Calculated properties

| formula | symmetry | functional | vibrational contribution to the free energy at 50 K [meV/atom] | vibrational contribution to the free energy at 100 K [meV/atom] | vibrational contribution to the free energy at 200 K [meV/atom] | vibrational contribution to the free energy at 298 K [meV/atom] | vibrational contribution to the free energy at 600 K [meV/atom] | vibrational contribution to the free energy at 1000 K [meV/atom] |
|---|---|---|---|---|---|---|---|---|
| Ba2PdZrO6 | Fm-3m | r2SCAN meta-GGA | 57 | 55 | 44 | 25 | -72 | -257 |